rhombohedral MoS2(0001) covered by LaSn3(110) / r2SCAN+rVV10 (remark: this method failed a lab check: work of separation) / work of separation: 0.73 J m⁻²
AlInN2(010) [wurtzite (10-10)] covered by Ti3Ge(100) / r2SCAN+rVV10 (remark: this method failed a lab check: work of separation) / work of separation: 3.38 J m⁻²
Ga(010)–KCl(001) (rock salt structure) interface / r2SCAN+rVV10 (remark: this method failed a lab check: a work of adhesion's change between two substrates) / work of separation: 0.200 J m⁻² / work of adhesion (lesser of the work of separation and twice the metal surface energy): 0.204 J m⁻² / contact angle (CA): 148 degrees
Pbam Bi2Al4O9(100) on Fd-3m Ge(110) / r2SCAN+rVV10 / work of separation: 1.18 J m⁻² / shortest distance across the interface: 1.83 Å / dipole-induced potential shift at the interface: -1.82 eV
BeO(11-20) covered by PbTe(110) / r2SCAN+rVV10 / work of separation: 0.36 J m⁻² / shortest distance across the interface: 2.99 Å / dipole-induced potential shift at the interface: 0.01 eV
Si3Ge(112) [diamond structure (110)] covered by Ta2AlC(0001) / r2SCAN+rVV10 (remark: this method failed a lab check: work of separation) / work of separation: 4.12 J m⁻²
HfS2(0001) covered by ZrSi(111) / r2SCAN+rVV10 (remark: this method failed a lab check: work of separation) / work of separation: 0.75 J m⁻²
HfSiO4(110) covered by AlGaN2(100) [wurtzite (11-20)] / r2SCAN+rVV10 / work of separation: 1.28 J m⁻² / shortest distance across the interface: 1.79 Å / dipole-induced potential shift at the interface: -0.52 eV
KMgF3(100) covered by Nd2O3(0001) / r2SCAN+rVV10 / work of separation: 0.825 J m⁻² / shortest distance across the interface: 2.04 Å / dipole-induced potential shift at the interface: 0.303 eV
In2Si2O7(110) covered by NbP(103) / r2SCAN+rVV10 (remark: this method failed a lab check: work of separation) / work of separation: 1.42 J m⁻²
YF3(010) covered by Zn(0001) / r2SCAN+rVV10 (remark: this method failed a lab check: work of separation) / work of separation: 0.31 J m⁻²
Fm-3m KBr(100) on P63/mmc InGaO3(10-12) / r2SCAN+rVV10 / work of separation: 0.43 J m⁻² / shortest distance across the interface: 2.61 Å / dipole-induced potential shift at the interface: -1.34 eV